With r²SCAN+rVV10, we obtain for UOTe in P4/nmm a shear elastic modulus of 55 GPa and a modulus of elasticity of 137 GPa.
Calculations on BeB<sub>2</sub> (beryllium diboride) in P6<sub>3</sub>/mmc with PBE yield a shear elastic modulus of 185 GPa and a modulus of elasticity of 433 GPa. Experimentally, BeB2 (P6/mmm) has a shear modulus of 154 GPa (ceramic, contains a small amount of Be2B, sample density 2.25 g/cm3).
Calculations on Be<sub>2</sub>B<sub>2</sub>O<sub>5</sub> in I-42m with r2SCAN yield a shear elastic modulus of 29 GPa and a modulus of elasticity of 81 GPa.
With r²SCAN+rVV10, we obtain for Tl2Ba2Se3 in R-3m a shear elastic modulus of 13 GPa and a modulus of elasticity of 33 GPa.
Calculations on ScOs<sub>2</sub> in P6<sub>3</sub>/mmc with r2SCAN yield a shear elastic modulus of 64 GPa and a modulus of elasticity of 177 GPa.
Calculations on Ge<sub>2</sub>SiO<sub>6</sub> in P2/m with r²SCAN+rVV10 yield a shear elastic modulus of 73 GPa and a modulus of elasticity of 174 GPa.
Calculations on Ca<sub>2</sub>MgS<sub>3</sub> in P-3m1 with r²SCAN+rVV10 yield a shear elastic modulus of 44.9 GPa and a modulus of elasticity of 111 GPa.
Calculations on Ti<sub>3</sub>SnC in Pm-3m with r2SCAN yield a shear elastic modulus of 33 GPa and a modulus of elasticity of 93 GPa.
With r²SCAN+rVV10, we obtain for EuCdSn in P-62m a shear elastic modulus of 31 GPa and a modulus of elasticity of 77 GPa.
Calculations on half-Heusler LiCdAs in F-43m with r2SCAN yield a shear elastic modulus of 34 GPa and a modulus of elasticity of 84 GPa.
With r2SCAN, we obtain for TiVC<sub>2</sub> in P6<sub>3</sub>/mmc (spin polarisation off) a shear elastic modulus of 118 GPa and a modulus of elasticity of 312 GPa.
With r2SCAN, we obtain for ZrCo<sub>2</sub>Zn in Fm-3m a shear elastic modulus of 68 GPa and a modulus of elasticity of 174 GPa.
Calculations on LuBeGe in P6<sub>3</sub>/mmc with r2SCAN yield a shear elastic modulus of 88 GPa and a modulus of elasticity of 204 GPa.
Calculations on Y<sub>2</sub>MgGe<sub>2</sub> in P4/mbm with r2SCAN yield a shear elastic modulus of 61.3 GPa and a modulus of elasticity of 146 GPa.
With r2SCAN, we obtain for Cu<sub>3</sub>Ru<sub>4</sub>O<sub>12</sub> in Im-3 a shear elastic modulus of 109 GPa and a modulus of elasticity of 284 GPa.
With r²SCAN+rVV10, we obtain for RbK3Pt2C4 in P3m1 a shear elastic modulus of 19 GPa and a modulus of elasticity of 51 GPa.
With r2SCAN, we obtain for KMgVO<sub>4</sub> (potassium magnesium orthovanadate) in R-3 a shear elastic modulus of 29 GPa and a modulus of elasticity of 75 GPa.
With r2SCAN, we obtain for ReCoOsB<sub>2</sub> in Imm2 a shear elastic modulus of 143 GPa and a modulus of elasticity of 381 GPa.
With r2SCAN, we obtain for LaRu<sub>2</sub>P<sub>2</sub> in I4/mmm a shear elastic modulus of 69 GPa and a modulus of elasticity of 174 GPa.
Calculations on CaBe2Ge2-type SrPt<sub>2</sub>As<sub>2</sub> with r2SCAN yield a shear elastic modulus of 25 GPa and a modulus of elasticity of 69 GPa.
Calculations on Li<sub>2</sub>SrPb in Fm-3m with r2SCAN yield a shear elastic modulus of 20.2 GPa and a modulus of elasticity of 49 GPa.
Calculations on RuSb<sub>2</sub>Te in Immm with r2SCAN yield a shear elastic modulus of 62 GPa and a modulus of elasticity of 153 GPa.
With r²SCAN+rVV10, we obtain for CsTaS<sub>3</sub> in Pnma a shear elastic modulus of 9 GPa and a modulus of elasticity of 23 GPa.
With r²SCAN+rVV10, we obtain for YZnAsTe in P3m1 a shear elastic modulus of 33 GPa and a modulus of elasticity of 85 GPa.